r²SCAN run on tetragonal LaPd4As3 (lanthanum palladium arsenide) in P4/mmm finished: C11 = 174 GPa, C12 = 77.3 GPa, C13 = 108 GPa, C33 = 152 GPa, C44 = 33.7 GPa, C66 = 27.9 GPa